DFT results

Q: What does r²SCAN give for tetragonal Hf-Co-Pt compound HfCoPt2 (I4/mmm)?
A: The abs. cross section per particle volume (small sphere in water, 400–700 nm) is 9.4 μm²/μm³ and the abs. cross section per particle volume (small sphere in water, 700–1350 nm) is 4.4 μm²/μm³.

Q: What does r²SCAN give for monoclinic Ir-Sn compound Ir2Sn3 (C2/c)?
A: The abs. cross section per particle volume (small sphere in water, 400–700 nm) is 11 μm²/μm³ and the abs. cross section per particle volume (small sphere in water, 700–1350 nm) is 4.3 μm²/μm³.